Simulation summary

Crystal, Symmetry, Case, Theory, Remark, Result
B1 Mg1 Pd3, #127, -, DFT-r2SCAN, -, CIE 1976 lightness 80; a* value 1; CIE b* 5; chroma C* 5
Cr1 Pd2 Zn6, #12, -, vdW-DF-C09, doubtful: it includes the strain energy of another functional's geometry, formation enthalpy -0.18 eV atom⁻¹
LuBiAlTe3, P-3m1, -, optB88-vdW, -, volume 34.4 Å³ per atom
Au1 Hf2 Si2, #127, -, DFT-r2SCAN, -, second-order elastic constant C11 214 GPa; second-order elastic constant C12 132 GPa; second-order elastic constant C13 128 GPa; second-order elastic constant C33 233 GPa; second-order elastic constant C44 122 GPa; second-order elastic constant C66 83.4 GPa
Rb2Cs2Zn4As3P, Cm, -, PET-MAD-S 1.6 (machine-learned potential), -, incompressibility 35 GPa
I-4 Ni3P(110) on I-42m Cu2ZnGeS4(110), -, -, r2SCAN+rVV10, -, minimum distance across the interface d_min 2.16 Å; interface dipole (ID) 0.01 eV
Ta4N5 (001) [I4/m] on top of Xe (100) [Fm-3m], -, -, r2SCAN+rVV10, -, minimum distance across the interface d_min 3.39 Å; interface dipole (ID) 0.578 eV
Mg1 Zr4, #87, -, DFT-r2SCAN, -, m(Zr) 0.06 μB
As6 Mo1 Ta1 W4, #156, -, PET-MAD-S 1.6 (machine-learned potential), -, formation enthalpy 0.39 eV atom⁻¹
W3MoTe4Se4, P3m1, -, r2SCAN with spin–orbit coupling, -, r2SCAN Eg w/ SOC 0.38 eV
FeBe3, P4/mmm, -0.8% uniaxial strain along [110], DFT-HSE06, not the ground state; doubtful: it relaxed to a cell whose proportions differ from the given one's by over 8%, theoretical energy band gap 0.00 eV
SrGeO3/LaAl0.75Sc0.25O3 on SrGeO3(001), -, -, a dielectric-dependent hybrid with spin–orbit coupling, -, valence-band edge of the first layer above that of the second layer -0.126 eV; theoretical band gap Eg of the first layer 2.571 eV; theoretical band gap Eg of the second layer 5.548 eV
Se5 Te1 Ti3, #146, -, N12, doubtful: it includes the strain energy of another functional's geometry, formation enthalpy -0.98 eV atom⁻¹
non-crystalline Se49Ge25Ga20As6, -, -, r2SCAN+rVV10, a learned potential made the glass; this method failed its lab check; its conductivities tend to be low, 600 K thermal conductivity by the Allen-Feldman (AF) method 0.226 W/mK
HfRhPtIn, -, "(100) film, about 8 Å thick, with Ga for the outermost In", DFT-PBEsol, -, vacuum work function 4.36 eV
Ba2 Cu1 Ga1 Zn6, #166, -, DFT-r2SCAN, -, electric field gradient Vzz at Ga 3.11 ×10²¹ V/m²; η of the EFG at Ga 0.00; magnitude of the Ga quadrupole coupling constant 12.9 MHz; highest pure quadrupole resonance frequency of gallium 6.43 MHz
Sm9Ga4, I4/m, -, DFT-r2SCAN, -, total magnetization excluding 4f moments 0.00 μB per formula unit
Al1 Ni16 Y2, #160, -, DFT-r2SCAN, -, "normalized volume derivative of the magnetic moment, (V/M)(dM/dV) 1.70; bulk modulus of elasticity 172 GPa"
I6 Pb5 Te2, #12, -, DFT (LDA), doubtful: it includes the strain energy of another functional's geometry, formation enthalpy -0.69 eV atom⁻¹
SmRe2, P63/mmc, -, DFT-r2SCAN, "metallic, and in good metals electrons carry most of the heat", ratio of bulk modulus to shear modulus 6.41; longitudinal elastic wave velocity (vl) 4.02 km s⁻¹; shear wave velocity 1.44 km s⁻¹; average speed of sound 1.64 km s⁻¹; T_Debye 183 K; amorphous limit of the lattice thermal conductivity 0.54 W/mK
Bi4Cu4S9, Pnma, "Bi vacancy, site 4c at 0.41 0.25 0.9, in the growth that favours it most", r2SCAN with HSE06 band edges, further charges may be stable, E_form (EF at midgap) 0.81 eV
MoSeS, P-6m2, -, HSE06 with spin–orbit coupling, -, intrinsic Seebeck coefficient at 600 K -206 μV/K; intrinsic Seebeck coefficient at 900 K -145 μV/K
Mo1 O2 Sc1, #166, -, CHGNet 0.3.0 (machine-learned potential), -, volume 14.7 Å³ per atom
Co1 Ir1, #166, -, DFT-r2SCAN, -, PDOS(EF) of cobalt 3d orbitals per eV per atom of Co 1.34; PDOS(EF) of iridium 5d orbitals per eV per atom of Ir 0.66